DFT results

compound	space group	method	result	measured
intermetallic Sc2HfZr4	R3m, No. 160	r2SCAN	modulus of rigidity (G) 43.9 GPa; modulus of elasticity 112 GPa; Poisson ratio (ν) 0.28; mass density 6.36 g/cc; modulus of hydrostatic compression 82.9 GPa; universal anisotropy factor AU 0.07	-
NiZnGa2	Cmcm	r2SCAN	modulus of rigidity (G) 46.4 GPa; modulus of elasticity 121 GPa; Poisson ratio (ν) 0.31; mass density 7.81 g/cc; modulus of hydrostatic compression 97.0 GPa; universal anisotropy factor AU 2.8	-
strontium iridium platinum germanide (SrIrPtGe2)	P4/nmm, No. 129	r2SCAN	modulus of rigidity (G) 53.7 GPa; modulus of elasticity 141 GPa; Poisson ratio (ν) 0.31; mass density 10.8 g/cc; modulus of hydrostatic compression 122 GPa; universal anisotropy factor AU 0.13	-
BaPd2Al	Pmmn	r2SCAN+rVV10	modulus of rigidity (G) 21 GPa; modulus of elasticity 55 GPa	-
silver gallium oxide (AgGa5O8)	F-43m, No. 216	r2SCAN	modulus of rigidity (G) 41 GPa; modulus of elasticity 115 GPa	-
Ni3Hf7S14	P-3	PBEsol	modulus of rigidity (G) 45 GPa; modulus of elasticity 113 GPa	-
CuCdO2	C2/m	r2SCAN+U	modulus of rigidity (G) 45 GPa; modulus of elasticity 120 GPa	-
intermetallic CaScAu4	P4/mmm, No. 123	r2SCAN	modulus of rigidity (G) 36.1 GPa; modulus of elasticity 96.5 GPa; Poisson ratio (ν) 0.34; mass density 12.3 g/cc; modulus of hydrostatic compression 97.4 GPa; universal anisotropy factor AU 0.98	-
Li5NI2	Immm, No. 71	r2SCAN	modulus of rigidity (G) 14.5 GPa; modulus of elasticity 36.3 GPa; Poisson ratio (ν) 0.25; mass density 3.08 g/cc; modulus of hydrostatic compression 24.0 GPa; universal anisotropy factor AU 0.96	-
yttrium nickel germanide (Y3NiGe3)	C2/m, No. 12	r2SCAN	modulus of rigidity (G) 60.5 GPa; modulus of elasticity 149 GPa; Poisson ratio (ν) 0.23; mass density 6.25 g/cc; modulus of hydrostatic compression 91.6 GPa; universal anisotropy factor AU 0.18	-
Tl2CuFeGa2Te6	P-4m2, No. 115	r2SCAN+rVV10	modulus of rigidity (G) 15 GPa; modulus of elasticity 40 GPa	-
barium hexaferrite	P6_3/mmc, No. 194	r2SCAN+U	modulus of rigidity (G) 81 GPa; modulus of elasticity 212 GPa	Young's modulus 152 GPa (298 K, isotropic material)